Calculated properties

Calculations on CaV3O5 [#63] (start: r²SCAN) with G0W0@r2SCAN yield a splitting of the conduction edge between the spins by G0W0 from r2SCAN of 0.00 eV and a splitting of the valence edge between the spins by G0W0 from r2SCAN of 0.00 eV.